First-principles data

At the LDA level, GeBi₂Se₂Te₂ in #166 shows a volume of 27.2 Å³ per atom.